Simulation summary

Ho12Pt7In [I4/mcm] by DFT (r2SCAN) -> unit-cell volume (80 atoms) 1892 Å³
antiperovskite Sc3InN [Pm-3m, #221] by PET-MAD-S 1.6 (machine-learned potential) -> volume of the unit cell (Z = 1) 88.31 Å³
Ta4AuC2As [P-6m2, #187] by PET-OMat-S (machine-learned potential) -> unit cell volume 117.5 Å³, number of atoms in the cell 8, volume per atom 14.69 Å³
RuAgSn4 [I4/mcm, #140] by r2SCAN+rVV10 -> volume of the conventional unit cell 506.2 Å³, number of formula units Z 4